Simulation summary

At the r²SCAN+rVV10 level, Cs2CoI4 (space group Pnma) shows a net magnetic moment of 0.00 μB per formula unit.
At the r²SCAN+rVV10 level, Cs2Rb3AgSb2 (space group R3m) shows a net magnetic moment of 0.00 μB per formula unit.
At the DFT (r2SCAN) level, Fe14CoAl (space group Cmmm) shows a net magnetic moment of 38.27 μB per formula unit.
At the r²SCAN+U+rVV10 level, quadruple perovskite NdCu3Fe4O12 (remark: 4f moments left out) shows a net magnetic moment of 0.00 μB per formula unit.
According to DFT (r2SCAN), HfZr2Ta2O11 (space group C2) has a net magnetic moment of 0.00 μB per formula unit.
At the DFT (PBEsol) level, Ba2Li2CoO2Se2 (space group I4/mmm) (remark: another spin order may be lower) shows a net magnetic moment of 2.21 μB per formula unit.
According to DFT (r2SCAN), ScRh3B (space group Pm-3m) has a net magnetic moment of 0.00 μB per formula unit.
According to r²SCAN+rVV10, AlHf2SbTe2 (space group P-4m2) has a net magnetic moment of 0.00 μB per formula unit.
According to DFT (r2SCAN), Zn(ClO2)2 (space group P-1) has a net magnetic moment of 0.00 μB per formula unit.
According to DFT (r2SCAN), δ-Pd2Al3 has a net magnetic moment of 0.00 μB per formula unit.
According to vdW-DF3-opt2, BiSb2Te4 (space group R-3m) has a net magnetic moment of 0.00 μB per formula unit.
According to r²SCAN+rVV10, indium oxyfluoride (InOF) (space group P21/m) has a net magnetic moment of 0.00 μB per formula unit.